DFT results

At the rev-vdW-DF2 level, TaScP2Cl2 (P-6m2) shows a unit-cell volume (Z = 1) of 115.2 Å³. At the GGA-PBEsol level, HgZnMgO3 (P2/m) shows a unit-cell volume (12 atoms) of 142.3 Å³. According to ωB97X, Cs2K2Mg4Sb3As (I4mm) has a unit-cell volume of 814.4 Å³ and a number of formula units Z of 2. At the HSE level, chalcopyrite cadmium germanium diphosphide shows a unit-cell volume (16 atoms) of 359.9 Å³ and a volume per atom of 22.49 Å³. According to PET-OMat-S (machine-learned potential), zinc orthosilicate (I-42d) has a unit-cell volume of 330.7 Å³, a number of formula units Z of 4 and a volume per atom of 11.81 Å³. According to r²SCAN, GaAu5Mg (P4/mmm) has a unit-cell volume of 126.2 Å³ and a number of formula units Z of 1. At the MACE-MPA-0 (machine-learned potential) level, PbGeSi2O8 (P3) shows a unit-cell volume of 226.1 Å³ and a number of formula units Z of 1. At the PET-OMat-S (machine-learned potential) level, Co3Ga2Sn2 (C2/m) shows a unit-cell volume of 215.9 Å³ and a number of atoms in the cell of 14. According to PET-MAD-S 1.6 (machine-learned potential), Ga2InAlPSb3 (P1) has a unit-cell volume of 225.4 Å³ and a number of formula units Z of 1. According to rVV10, Nb2W2MoS10 (Cm) has a unit-cell volume of 570.1 Å³ and a number of atoms in the cell of 30. According to HSE, AgSr5As3 (P63/mcm) has a unit-cell volume (18 atoms) of 544.1 Å³. According to r²SCAN, Zr2PbO2 (I4/mmm) has a unit-cell volume (10 atoms) of 163.1 Å³. According to GGA-PBEsol, NiHfGe5 (P4/mmm) has a unit-cell volume of 118.9 Å³ and a number of atoms in the cell of 7. According to GGA-PBEsol, SnLu2Te (I-42d) has a unit-cell volume (Z = 4) of 611.3 Å³. At the vdW-DF2 level, gadolinium manganite (Pnma) shows a unit-cell volume of 251.0 Å³ and a number of formula units Z of 4. According to PET-OMat-S (machine-learned potential), Ga3Sc2YN6 (C2) has a unit-cell volume (24 atoms) of 271.3 Å³. According to r²SCAN, NaSmRhTaO6 (P21/m) has a unit-cell volume of 706.8 Å³ and a number of formula units Z of 6. According to PET-MAD-S 1.6 (machine-learned potential), ZnMg2Cd2Se5 (R3m) has a unit-cell volume (hexagonal axes) of 798.2 Å³ and a number of atoms in the cell of 30. According to MACE-MPA-0 (machine-learned potential), Cu2Zn6CO (P4/mmm) has a unit-cell volume (10 atoms) of 139.1 Å³. According to r²SCAN, KBa3Ca12Nb16O48 (Fm-3) has a unit-cell volume of 4035 Å³, a number of formula units Z of 4 and a volume per atom of 12.61 Å³. At the r²SCAN level, Au8Ge5P11 (P1) shows a unit-cell volume (24 atoms) of 468.2 Å³ and a volume per atom of 19.51 Å³. At the r²SCAN level, MgO (F-43m) shows a unit-cell volume (8 atoms) of 95.12 Å³. At the r²SCAN+U level, CuCoB2O5 (C2/c) shows a unit-cell volume (Z = 8) of 722.9 Å³ and a volume per atom of 10.04 Å³. At the r²SCAN level, Sn4RuIr3La2Ca2 (Fmm2) shows a unit-cell volume (48 atoms) of 1162 Å³. At the PET-OMAD-S (machine-learned potential) level, AlGa3P3As (Pm) shows a unit-cell volume of 166.4 Å³ and a number of formula units Z of 1. At the r²SCAN level, B1 gallium mononitride shows a unit-cell volume of 74.99 Å³ and a number of atoms in the cell of 8. According to HISS, MnNb4 (I4/m) has a unit-cell volume of 165.9 Å³ and a number of atoms in the cell of 10. According to GGA-PBEsol, D019 SnNi3 has a unit-cell volume of 99.36 Å³ and a number of atoms in the cell of 8. At the PET-OMAD-S (machine-learned potential) level, In8AuAg3 (Pm-3m) shows a unit-cell volume (Z = 1) of 280.9 Å³. According to BLYP+D3, Rb4H4TeS3 (Cm) has a unit-cell volume of 657.3 Å³ and a number of atoms in the cell of 24. According to AM05, NaCl-type stannous selenide has a unit-cell volume (8 atoms) of 217.5 Å³. At the r²SCAN+rVV10 level, Si8BC8P (P3m1) shows a unit-cell volume of 188.1 Å³, a number of atoms in the cell of 18 and a volume per atom of 10.45 Å³.